First-principles data

At the MS2 level, w-boron nitride (P6_3mc) shows a unit-cell volume of 23.41 Å³ and a number of atoms in the cell of 4.

According to r2SCAN, CFe2SiTh (Cmcm) has a unit-cell volume (20 atoms) of 297.6 Å³.